Simulation summary

orthorhombic SrIrCo (space group Imma) by AM05 => magnetic moment per atom 0.5 μ_B/atom